First-principles data

Q: What does PBEsol give for SrNbO3 (space group R-3c)?
A: The unit cell volume (hexagonal axes) is 387.1 Å³, the number of formula units Z is 6 and the volume per atom is 12.90 Å³.

Task: estimate the r2SCAN+D4 result for VSe2 (space group Pnnm).
Answer: unit cell volume (6 atoms) 122.2 Å³

Q: What does r2SCAN give for monoclinic In2B2AsBi3 (space group C2, No. 5)?
A: The unit cell volume (16 atoms) is 416.2 Å³ and the volume per atom is 26.01 Å³.

Task: estimate the r2SCAN result for triclinic ScNb4GaSi3 (space group P-1, No. 2).
Answer: unit cell volume 296.8 Å³, number of formula units Z 2 and volume per atom 16.49 Å³